{"formula": "Au3 In2", "sg": "P-3m1, No. 164", "xc": "r²SCAN", "imaginary part of the interband dielectric function at 3 eV": 7.4, "imaginary part of the interband dielectric function at 5 eV": 3.6}
{"formula": "F-43m AlSb(110) on Pm-3m SrTiO3(110), fit 2", "xc": "r²SCAN+rVV10", "separation work [J m-2]": 1.07, "minimum distance across the interface d_min [Å]": 1.74, "interface dipole Δ [eV]": 0.378}
{"formula": "InSe3", "sg": "P1", "xc": "r²SCAN+rVV10", "shear modulus μ [GPa]": 11.3, "tensile modulus [GPa]": 29.0, "Poisson's ratio ν": 0.28, "crystal density [g/cm^3]": 5.08, "B [GPa]": 20.8, "Ranganathan–Ostoja-Starzewski anisotropy index": 2.8}
{"formula": "In5 Sb3 Sn1 Te1", "sg": "P1, No. 1", "xc": "HSE", "computed widest DOS gap near the Fermi level E_F [eV]": 0.302, "computed electronic gap between occupied and empty levels [eV]": 0.302}
{"formula": "Cd3 S2 Te1", "sg": "P3m1, No. 156", "case": "(11-20) surface, 4.3 Å thick film", "xc": "vdW-DF-cx", "surface ionization potential [eV]": 5.82}
{"formula": "SrSiN2", "sg": "P21/c", "case": "interstitial N, in the growth that favours it most", "xc": "r²SCAN with HSE06 band edges", "formation energy for E_F in the middle of the band gap [eV]": 3.69}
{"formula": "Ca4LaO(BO3)3", "sg": "Cm", "case": "Y on Ca's site, site 4b at 0 0.11 0", "xc": "r²SCAN with HSE06 band edges", "number of unpaired electrons in the +1 charge state": 0.00, "number of unpaired electrons in the 0 charge state": 1, "number of unpaired electrons in the -1 charge state": 0.00}
{"formula": "Ga4AsP3", "sg": "P-43m", "case": "As on P's site, in the growth that favours it most", "xc": "r²SCAN with HSE06 band edges", "formation energy for E_F in the middle of the band gap [eV]": -0.01}
{"formula": "In2 N1 Ti6", "sg": "I4/mmm, No. 139", "xc": "r²SCAN", "E_f [eV per atom]": -0.62}
{"formula": "Ba3 O4 Sr1", "sg": "Pm-3m, No. 221", "xc": "r²SCAN with the gap of HSE06, with independent particles", "imaginary part of the film's refractive index at 193 nm": 0.43, "film refractive index at 193 nm": 2.25}
{"formula": "La2FeSbO7", "sg": "Imma", "case": "at 600 K", "xc": "r²SCAN+U", "wavenumber below which vibrational modes carry 50% of the heat current [1/cm]": 66, "wavenumber below which vibrational modes carry 90% of the heat current [1/cm]": 283}
{"formula": "Ga1 Nb6 Pt1", "sg": "I4/mmm, No. 139", "xc": "r²SCAN", "N(E_F) with SOC [per eV per atom]": 0.83}